First-principles data

* HfMoSn (I4mm, #107): HSE06 formation enthalpy -0.2 eV/atom
* Rb3NaRu2O8 (P-3m1): r2SCAN K/G 1.75, longitudinal sound velocity 3.60 km/s, shear sound velocity 2.05 km/s, mean acoustic wave velocity 2.28 km/s, Debye temperature 259 K, lower limit of lattice thermal conductivity 0.62 W m-1 K-1
* Ca2ZnWO6 (C2/m): r2SCAN DOS effective mass md* of the conduction band 4.3 mₑ, conduction band effective density of states Nc at room temperature 2.3e+20 cm^-3, E_CB2 − E_CB1 0.06 eV, hole effective mass mp* 0.90 mₑ, hole DOS effective mass 1.6 mₑ, VB effective density of states at room temperature 5.3e+19 cm^-3
* Pb3GeBr6Cl2 (C2/m, #12): r2SCAN+rVV10 electron effective mass along the b axis 0.26 mₑ, out-of-plane (⊥ ab) electron effective mass m* 0.46 mₑ, electron effective mass along [100] 0.87 mₑ
* SrSc4O6 (Cmcm): r2SCAN mean net atomic charge of Sr from Bader analysis 1.56 e, mean net atomic charge of Sc from Bader analysis 1.84 e, mean net atomic charge of O from Bader analysis -1.49 e
* WRu4Al3 (I4/mmm), -2.25% uniaxial strain along [100]: PBEsol minimum optical phonon frequency ω_min at the Γ point (imaginary modes negative) 130.7 1/cm
* AlWO4 (P21/c, #14): r2SCAN+U one-dimensional r.m.s. amplitude of vibration of aluminum atoms at 0 K 0.043 Å, one-dimensional r.m.s. amplitude of vibration of tungsten atoms at 0 K 0.025 Å, one-dimensional r.m.s. amplitude of vibration of oxygen atoms at 0 K 0.051 Å
* Nb3Ru4Ti (I4/mmm, #139): PBEsol (remark: without LO-TO splitting) highest Γ-point phonon frequency 277 1/cm
* LiGe2Te3 (C2/m, #12): HSE06 calculated bandgap energy 0.8 eV
* Ca2PtSnO6 (P21/c, #14), La_{Ca}, at the allowed chemical potentials that minimize its formation energy: r2SCAN with HSE06 band edges (remark: further charges may be stable) midgap formation energy 0.38 eV
* Zn2NCl (Pna21, #33): r2SCAN shifted to the HSE06 gap a-axis refractive index at 589 nm 2.05, real part of the refractive index for E ∥ b at 589 nm 2.09, index of refraction for c-polarized light (589 nm) 2.09
* Ba2La4Bi3N2 (I4/mmm, #139): r2SCAN+rVV10 plasma frequency ωp 1.68 eV, √⟨v_F²⟩ 3.40 ×10⁵ m/s, figure of merit ρ0λ 63.8 ×10⁻¹⁶ Ω m², lowest free-carrier plasma energy 0.33 eV, largest principal value of ωp 2.05 eV, ρ × λ (best axis) 43.2 ×10⁻¹⁶ Ω m²
* film of GdSi2 on Ge (110): r2SCAN interfacial energy σ -0.26 J m-2
* C19H18N2 (P-1, #2): r2SCAN+rVV10 energy above the ground-state hull 150 meV per atom, cohesive energy 5.10 eV/atom, theoretical density 1.28 g/cm3
* Ca3Cu2Si4O14 (C2/c, #15): r2SCAN shortest Si–O distance 1.59 Å, shortest Cu–O distance 1.80 Å, shortest Ca–O distance 2.32 Å
* CsYCoS3 (Cmcm, #63): r2SCAN+rVV10 CBM effective mass 3.30 mₑ
* MgAs2O5 (P21/c, #14): r2SCAN B0 33 GPa
* Na5HgF8 (I-4, #82): r2SCAN shifted to the HSE06 gap real part of the refractive index at 589 nm with the electric field perpendicular to c 1.12, index of refraction for c-polarized light (589 nm) 1.11
* (110)-oriented Sr8Al7 surface (P213, #198), top layer Sr, then Sr (out of SrAl), Sr, Al (out of SrAl) and 2 Al: r2SCAN outward relaxation of surface Sr atoms relative to the slab center -0.18 Å
* TlSmW2O8 (C2/c), at 300 K: r2SCAN median mean free path of heat carriers 5.2 nm, κ-weighted median phonon speed 1.6 km/s, median heat-carrier lifetime 4.0 ps
* Hf3Cu4Sn4 (I-42m, #121): r2SCAN G-modulus 59.0 GPa, Young's modulus (Y) 149 GPa, Poisson's coefficient ν 0.26, theoretical density 9.18 g/cm3, bulk modulus under hydrostatic loading 104 GPa, universal elastic anisotropy index 0.01
* glassy hafnium lutetium oxynitride (Hf0.83Lu0.17O0.766N0.766): r2SCAN+rVV10 (remark: a learned potential made the glass) average Hf Born effective charge Z* 4.83 e, average Lu Born effective charge Z* 3.78 e, average N Born effective charge Z* -3.32 e, average O Born effective charge Z* -2.74 e
* CdSn2As2 (R-3m): r2SCAN G-modulus 23 GPa, Young's modulus (Y) 61 GPa
* Rh7Li (Fm-3m, #225): HSE06 mean atomic volume 13 Å³/atom
* BaLaPd6 (P4/mmm, #123): r2SCAN, harmonic minimum optical phonon frequency at q = 0 (r2SCAN, imaginary given as negative) 46 1/cm, highest optical phonon frequency at the Gamma point calculated with r2SCAN without LO/TO splitting 154 1/cm, DFT (r2SCAN) frequency of the lowest-lying period-doubling lattice mode (imaginary taken as negative) 31 1/cm, largest-magnitude imaginary frequency in the r2SCAN phonon spectrum (shown as negative, 0 if none) 0 1/cm, maximum phonon wavenumber at the r2SCAN level 158 1/cm, average phonon frequency (r2SCAN) 95 1/cm
* Na7SrMgPd (P4mm, #99): r2SCAN calculated bandgap energy 0.0 eV
* Ca2TiRh5B2 (P4/mbm, #127): r2SCAN Re(ε) at 633 nm 6.2, Im(ε) at 633 nm 16
* (100)-oriented GaAlSb2 surface (Pmn21, #31), slab thickness = 17.3 Å: rev-vdW-DF2 (remark: doubtful: it includes the strain energy of another functional's geometry) surface energy σ 0.6 J m-2
* Y2Pt4InSn3 (P-4m2, #115): r2SCAN plasma frequency ωp 4.72 eV, √⟨v_F²⟩ 6.22 ×10⁵ m/s, figure of merit ρ0λ 14.3 ×10⁻¹⁶ Ω m², lowest free-carrier plasma energy 3.92 eV, largest principal value of ωp 5.08 eV, ρ × λ (best axis) 12.4 ×10⁻¹⁶ Ω m²
* P-6m2 WC(10-10) on P21/c ZrO2(110): r2SCAN+rVV10 (remark: this method failed a lab check: work of separation) work of separation (WoS) 1.34 J m-2
* Rb2AsOF5 (I4mm, #107), -0.5% biaxial strain parallel to (110): HSE06+BSE binding energy of the first direct exciton 2.916 eV
* SrCa2S3 (P-3m1, #164): HSE06 calculated lowest direct bandgap 4.176 eV, harmonic mean of the directional hole effective masses 0.507 mₑ